Calculated properties

ZnFeOF3 (Cc)
functional: r²SCAN+U
magnetic moment per atom: 0.00 μB per atom

double perovskite TaScBa₂O₆ (Fm-3m)
functional: HSE06+D3
magnetic moment per atom: 0.00 μB per atom

Tl4Sn3O8 (P-3m1)
functional: DFT (r2SCAN)
magnetic moment per atom: 0.00 μB per atom

Ag2HgBr4 (I-4)
functional: DFT (r2SCAN)
magnetic moment per atom: 0.00 μB per atom